Computed values

At the GW (G₀W₀@r²SCAN) level, Ba₂CoSbO₆ (I4/mmm) shows a calculated band gap of 1.9 eV.